Calculated properties

| formula | space group | system | theory | result |
|---|---|---|---|---|
| SrMg2F6 | Pnma | temperature: 300 | Boltzmann equation in r2SCAN | average lattice thermal conductivity at 300 K from the Boltzmann transport equation with r2SCAN 4.39 W/(m K); κ_lat along the lowest-conductivity axis (T = 300 K, BTE, r²SCAN) 3.72 W/(m K); κ_L,max/κ_L,min at 300 K (r2SCAN, BTE) 1.48; mean relative phonon linewidth at 300 K (r2SCAN) 2.0 %; relative coherence contribution to the lattice thermal conductivity at 300 K (BTE, r2SCAN) 15.00 % |
| CaPo | P63/mmc | temperature: 300 | Boltzmann equation in r2SCAN+rVV10 | average lattice thermal conductivity at 300 K from the Boltzmann transport equation with r2SCAN 4.09 W/(m K); κ_lat along the lowest-conductivity axis (T = 300 K, BTE, r²SCAN) 4.04 W/(m K); κ_L,max/κ_L,min at 300 K (r2SCAN, BTE) 1.04; ⟨Γ/ω⟩ (phonon BTE, r2SCAN, 300 K) 1.93 %; relative coherence contribution to the lattice thermal conductivity at 300 K (BTE, r2SCAN) 3.33 % |
| monoclinic Ga₂MgSi₂As₄ | C2/m | temperature: 300 | Boltzmann equation in r2SCAN+rVV10 | average lattice thermal conductivity at 300 K from the Boltzmann transport equation with r2SCAN 5.63 W/(m K); smallest principal value of the lattice thermal conductivity tensor at 300 K from r²SCAN with van der Waals interactions 2.90 W/(m K); lattice thermal conductivity anisotropy κ_max/κ_min at 300 K (dispersion-corrected r2SCAN) 2.5; mean fractional phonon linewidth ⟨Γ/ω⟩ at T = 300 K from vdW-corrected r²SCAN 1.6 %; relative coherence contribution to the lattice thermal conductivity at 300 K (BTE, r2SCAN) 2.53 % |
| GeSi3C4 | I-42m | temperature: 300 | Boltzmann equation in r2SCAN | average lattice thermal conductivity at 300 K from the Boltzmann transport equation with r2SCAN 181.95 W/(m K); κ_lat along the lowest-conductivity axis (T = 300 K, r²SCAN) 179 W/(m K); κ_L,max/κ_L,min at 300 K (r2SCAN, BTE) 1.03; ⟨Γ/ω⟩ (phonon BTE, r2SCAN, 300 K) 0.17 %; relative coherence contribution to the lattice thermal conductivity at 300 K (BTE, r2SCAN) 0.06 % |